Li2MgAs2 (space group Cmc21) | r2SCAN+rVV10 (remark: the crystal is unstable) | energy released on O2 uptake 10.25 eV per molecule